r²SCAN+rVV10 predicts that SrY2Te4 [Pnma] has a mean Bader basin volume V_Bader of Sr of 21.0 Å³, a mean Bader basin volume V_Bader of Y of 16.4 Å³ and a mean Bader basin volume V_Bader of Te of 46.3 Å³.
r²SCAN+rVV10 gives In0.47Zn0.27Zr0.16Ga0.1O1.445 glass (remark: a learned potential made the glass) a vibrational specific heat (harmonic, T = 500 K) of 0.477 kJ/(kg K) and a vibrational specific heat (harmonic, T = 600 K) of 0.491 kJ/(kg K).
PBEsol predicts that a freestanding sheet of AgP2BiSe6 (remark: doubtful) has an ionization potential (IP) of 5.7 eV.
r2SCAN gives a film, in (001) orientation, of FeCo6Ni2 (≈10-Å-thick layer with the outermost Co substituted by Pd, indices in the ordered crystal's lattice basis) a net magnetization of 1.4 μ_B/atom.